{"compound": "Ti3AuIn2", "space_group": "P4/mmm, tetragonal", "method": "r2SCAN", "total magnetization [μB per formula unit]": 0.83}
{"compound": "Ti3Bi", "space_group": "Pm-3n, cubic", "method": "r2SCAN", "total magnetization [μB per formula unit]": 2.63}
{"compound": "DyPd15Sn4", "space_group": "P4/mmm", "method": "r2SCAN", "remark": "4f moments left out", "total magnetization [μB per formula unit]": 0.00}
{"compound": "BiMn2SbO6", "space_group": "Cm, monoclinic", "method": "SCAN", "remark": "another spin order may be lower", "total magnetization [μB per formula unit]": 8.0}
{"compound": "LaRh3Sb2", "space_group": "Pnma, orthorhombic", "method": "r2SCAN", "total magnetization [μB per formula unit]": 0.00}
{"compound": "YCuCoGe2", "space_group": "I-4m2, tetragonal", "method": "r2SCAN", "total magnetization [μB per formula unit]": 1.56}
{"compound": "Mn5Ni8Sn3", "space_group": "R-3m, rhombohedral", "method": "r2SCAN", "total magnetization [μB per formula unit]": 22.94}
{"compound": "tetragonal pentamolybdenum trisilicide", "space_group": "I4/mcm, tetragonal", "method": "LAK", "total magnetization [μB per formula unit]": 0.00}
{"compound": "Ag4Mg3TeO8", "space_group": "R-3m, rhombohedral", "method": "r2SCANh", "total magnetization [μB per formula unit]": 0.00}
{"compound": "Tb4Si3O12", "space_group": "I-43d", "method": "r2SCAN", "remark": "4f moments left out", "total magnetization [μB per formula unit]": 0.00}
{"compound": "KNa2ErI6", "space_group": "C2", "method": "r2SCAN+rVV10", "remark": "4f moments left out", "total magnetization [μB per formula unit]": 0.00}
{"compound": "Ti2Fe4GaAs", "space_group": "P4/mmm, tetragonal", "method": "r2SCAN", "total magnetization [μB per formula unit]": 0.00}
{"compound": "TlAgF2", "space_group": "R-3m, rhombohedral", "method": "r2SCAN", "total magnetization [μB per formula unit]": 0.00}
{"compound": "Rb2NaNiF6", "space_group": "I4/mmm, tetragonal", "method": "r2SCAN+U", "total magnetization [μB per formula unit]": 1.0}
{"compound": "Sr3Cr2O8", "space_group": "C2, monoclinic", "method": "SOGGA", "total magnetization [μB per formula unit]": 2.00}
{"compound": "Al5C3N", "space_group": "P63mc, hexagonal", "method": "HSE06", "total magnetization [μB per formula unit]": 0.00}
{"compound": "D022 VPt3", "method": "HSEsol", "total magnetization [μB per formula unit]": 1.14}
{"compound": "GaAlO2", "space_group": "R-3m, rhombohedral", "method": "r2SCAN", "total magnetization [μB per formula unit]": 0.00}
{"compound": "Cr2ReB", "space_group": "Cmcm, orthorhombic", "method": "r2SCAN", "total magnetization [μB per formula unit]": 0.00}
{"compound": "TaMnRu2", "space_group": "P4/mmm", "method": "HSE12s", "remark": "other calculations of this phase find no net moment", "total magnetization [μB per formula unit]": 4.10}
{"compound": "Ce2Al3Ge4", "space_group": "Cmce", "method": "r2SCAN", "total magnetization [μB per formula unit]": 2.20}
{"compound": "SmInTe2", "space_group": "R-3m, rhombohedral", "method": "PBEsol+SOC", "remark": "another spin order may be lower", "total magnetization [μB per formula unit]": 5.49}
{"compound": "Nb2SiSe4Cl3", "space_group": "R3", "method": "optB86b-vdW", "total magnetization [μB per formula unit]": 0.00}
{"compound": "Rb2Cd2AsI3", "space_group": "P-4m2, tetragonal", "method": "r2SCAN+rVV10", "total magnetization [μB per formula unit]": 0.00}